Computed values

r²SCAN predicts that orthorhombic Fe2ZrP2 (Pnma, No. 62) has a calculated E_g (direct) of 0.36 eV. PBE gives a sheet of Hf4PtS8Se2 an a-axis length of 3.666 angstrom, a lattice constant b of 31.00 angstrom, an average nearest-neighbor distance of 2.527 angstrom, a separation of the outermost nuclei along the surface normal of 3.317 angstrom and a mean Se–neighbor distance (3 nearest neighbors) of 2.684 angstrom. PET-OMat-S (machine-learned potential) gives antiperovskite InSc3C a ΔE_f of -0.7 eV atom⁻¹. PBE+D3(BJ) gives a sheet of Sb2Se3 (Pnma) (3 layers) a cleavage energy E_cl of 0.6 J m⁻². r²SCAN gives tetragonal cesium tetrabromopalladate (Cs2PdBr4) (I4/mmm, No. 139) a magnetization M of 0.0 Bohr magnetons per atom. PBE gives tetragonal Ru2BaSi2 (I4/mmm, No. 139) a crystal density of 6.32 g/cc, an energy above the lowest-energy combination of other phases of 29 meV per atom, a crystal binding energy relative to isolated atoms of 5.51 eV atom⁻¹ and an electronic DOS g(E_F) of 0.36 per eV per atom. PET-OMAD-S (machine-learned potential) gives tetragonal In2AsN (P-4m2, No. 115) an arithmetic mean of the Voigt and Reuss shear moduli of 33.06 GPa, a Young's modulus (Voigt–Reuss–Hill average) of 87.40 GPa, a maximum zone-centre phonon frequency ω_max of the modelled cell of 446.4 cm-1, a mixing enthalpy with respect to F-43m InAs and F-43m InN of 180.6 meV per atom, a Poisson's ratio from the Hill-averaged bulk and shear moduli of 0.322 and an aggregate compressional wave velocity V_P of 4.495 km s⁻¹. r2SCAN+rVV10 gives tetragonal dibarium ferrite (Ba2Fe2O5) (I4/mmm, No. 139) a crystal density of 5.94 g/cc and a crystal binding energy relative to isolated atoms of 5.41 eV atom⁻¹. optB88-vdW predicts that orthorhombic IrTaSi (Pnma, No. 62) has an average DOS within approximately ±0.4 eV of the Fermi level of 0.310 states/eV per atom. r2SCAN+D3(BJ)-ATM predicts that a two-dimensional (2D) nanosheet of rhombohedral tungsten(IV) sulfide (5 layers thick) has a cleavage energy E_cl of 0.3 J m⁻². PBE gives neutral O at an interstitial site (O_{i}) in trigonal ordered Hf0.5Ti0.5Se2 (P-3m1, No. 164) (24 atoms/cell) an average DOS within approximately ±0.4 eV of the Fermi level of 0.156 states/eV per atom. PBEsol gives a neutral missing Sn atom (v_{Sn}) (site 2 of 2) in orthorhombic ordered Sn0.75Si0.25O2 (Cmmm, No. 65) (24 atoms/cell) a net μ_spin per cell of 4 Bohr magnetons and a max. atomic spin moment m_s of 0.568 Bohr magnetons. r2SCAN+rVV10 predicts that orthorhombic Pb2Pt3Se2 (Cmcm, No. 63) has a spin polarization of the current (negative for minority spin) of 0.0 %, a root mean square Fermi velocity of 4.87 10⁵ m/s, a smallest principal value of the plasma frequency tensor of 1.96 eV, a ρλ of 46.7 10⁻¹⁶ Ω m², a ρ_0λ along the optimal transport axis of 31.6 10⁻¹⁶ Ω m² and a (ρλ)_max (worst axis) of 63.8 10⁻¹⁶ Ω m². r²SCAN gives orthorhombic AuPS4 (Ibam, No. 72) a crystal density of 3.46 g/cc and a crystal binding energy relative to isolated atoms of 3.32 eV atom⁻¹. an independent-particle absorption spectrum with spin-orbit coupling (PBE, with HSE06's shift) gives double perovskite LuBa2SbO6 (gap: HSE06, wavelength: 266, thickness: 500) a calculated absorption onset offset E_onset − E_g including SOC of 0.19 eV, a polarization-dependent absorption edge shift including spin-orbit effects of 0.00 eV, an absorption coefficient at 266 nm with SOC of 0.00 per μm, an upper limit of solar power conversion efficiency (PCE) for a 500 nm film with SOC included of 0.0 %, a refractive index n at 266 nm (with SOC) of 2.19 and an optical birefringence at λ = 266 nm with spin-orbit interaction of 0.000. G0W0@r2SCAN predicts that orthorhombic germanium(II) telluride (GeTe) (Pmc2_1, No. 26) (start: r²SCAN) has a lowest direct r2SCAN+G0W0 bandgap of 0.76 eV and a r2SCAN-based G0W0 direct–fundamental gap difference of 0.17 eV.